LaSc3S4 in Pm-3m was studied in WC, where its atomic volume equals 19.5 Å³ per atom. The (111) surface of TmH2 in Fm-3m was studied in r2SCAN, where its surface energy σ equals 0.92 J/m^2. LaCoBC in Cc, no. 9 was studied in MACE-MPA-0 (machine-learned potential), where its transverse elastic wave velocity in the polycrystal equals 2.959 km/s and its θ$_D$ from elastic constants equals 409.3 K. C$_7$H$_5$NS$_5$ in P$\bar{1}$, no. 2 was studied in r2SCAN+D4 (remark: doubtful: the cells may differ in a second way, such as a distortion that only some of them made, so their differences needn't come from the stated change), where its hole conductivity effective mass (directional harmonic mean) equals 1.776 m₀. Within r2SCAN, SrY$_4$Au$_5$ in P4/mmm, no. 123 is found to have a colour parameter L* of 71, an a* (CIELAB colour) of 8, a b* coordinate in CIELAB colour space of 15 and a C* value in CIELAB color space of 18. Ga5AlP4As2 in Cm was studied in PET-OMat-S (machine-learned potential), where its E$_{form}$ equals -0.42 eV/atom. Within r2SCAN, Y$_3$NiSn$_7$ in Amm2, no. 38 is found to have an yttrium 4d density of states at the Fermi energy per eV per yttrium atom of 0.46, a nickel 3d density of states at the Fermi energy per eV per nickel atom of 0.39, a tin 5s density of states at the Fermi energy per eV per tin atom of 0.062 and a tin 5p density of states at the Fermi energy per eV per tin atom of 0.26. Within r2SCAN, Ba3Ge6O12N2 in P-3 is found to have an rms vibrational amplitude of barium along a single axis at T = 0 K of 0.041 Å, an rms vibrational amplitude of germanium along a single axis at T = 0 K of 0.037 Å, an rms vibrational amplitude of oxygen along a single axis at T = 0 K of 0.062 Å and an rms vibrational amplitude of nitrogen along a single axis at T = 0 K of 0.055 Å. BaMgVF$_6$ in P312, no. 149 was studied in r2SCAN+U, where its volumetric mass density equals 3.86 g/cc and its energy above the convex hull of competing phases equals 30 meV/atom. Within r2SCAN, MgRh$_6$Al$_5$ in Immm, no. 71 is found to have an E$_{form}$ of -1.11 eV/atom. Sr3Mo2N6 in Imm2 was studied in r2SCAN (remark: signs depend on the cell's orientation), where its purely electronic Pockels coefficient r51 equals 2.96 pm/V, its purely electronic Pockels coefficient r13 equals 2.16 pm/V, its purely electronic Pockels coefficient r33 equals 0.36 pm/V, its purely electronic Pockels coefficient r23 equals 0.46 pm/V and its purely electronic Pockels coefficient r42 equals 0.42 pm/V. The Zn 2p core level of Rh2Zn11 in I-43m (reference: zinc, in space group 194) was studied in r2SCAN, where its binding energy with respect to E$_F$ equals 1021.43 eV, its core-level shift (CLS) equals -0.37 eV, its initial-state contribution to the core-level shift equals -0.38 eV and its final-state part of the XPS binding energy shift equals 0.02 eV.